Within PBEsol, V47MgN24 in Cm, no. 8 is found to have a cell volume of 1469 Å³ and a number of atoms in the cell of 144.
Within SevenNet-0 (machine-learned potential), Cs3Tl2GaO6 in C2/m is found to have a cell volume of 425.7 Å³ and a number of atoms in the cell of 24.
Cd2Zn2SSeTe2 in Amm2, no. 38 was studied in PBEsol, where its cell volume equals 433.2 Å³ and its number of formula units Z equals 2.
Within r²SCAN, PaCe3Li4Se8 in R-3m, no. 166 is found to have a cell volume (hexagonal axes, 48 atoms) of 1205 Å³.
NbCsTeO6 in Imma, no. 74 was studied in HSE06, where its cell volume (Z = 4) equals 547.6 Å³.
Within LDA, RbGaBr6 in P1 is found to have a cell volume of 271.1 Å³ and a number of atoms in the cell of 8.
rock-salt niobium carbide was studied in PET-OMat-S (machine-learned potential), where its cell volume equals 91.41 Å³ and its number of formula units Z equals 4.
AlSc4N2Cl in P63/mmc, no. 194 was studied in r²SCAN, where its cell volume (Z = 2) equals 249.1 Å³.
V3Co2PN in Fd-3m was studied in PBEsol, where its cell volume (Z = 16) equals 1145 Å³.
Mn4MgN5 in I4/m, no. 87 was studied in r²SCAN, where its cell volume (Z = 2) equals 183.8 Å³.
CaPdSn in P21/c was studied in PBEsol, where its cell volume (12 atoms) equals 279.4 Å³.
Within r²SCAN, Re6CaSi4 in P-6m2, no. 187 is found to have a cell volume (Z = 1) of 162.9 Å³ and a volume per atom of 14.81 Å³.